Simulation summary

zinc tetraphosphide (ZnP4) (space group P41212), V(P) center, Wyckoff 8b, (x, y, z) = (0.01, 0.9, 0.13)
functional: r2SCAN with HSE06 band edges
remark: further charges may be stable
(1+/1-) charge transition level above the VBM: 0.80 eV
(1+/1-) charge transition level below the CBM: 0.75 eV

Ti3O3N2 (space group Cmcm), Al(Ti) center, 4c site (0, 0.2, 0.25)
functional: DD-RSH-CAM
remark: further charges may be stable
(0/1-) charge transition level above the VBM: 0.48 eV
(0/1-) charge transition level below the CBM: 2.76 eV

potassium germanium fluoride (K2GeF6) (space group P-3m1), Ge(i) center
functional: r2SCAN with HSE06 band edges
(2+/0) charge transition level above the VBM: 4.99 eV
(2+/0) charge transition level below the CBM: 3.76 eV
(0/1-) charge transition level above the VBM: 7.29 eV
(0/1-) charge transition level below the CBM: 1.46 eV

YAlTeO6 (space group P-31c), V(Al) center
functional: r2SCAN with HSE06 band edges
(2-/3-) charge transition level above the VBM: 2.60 eV
(2-/3-) charge transition level below the CBM: 3.04 eV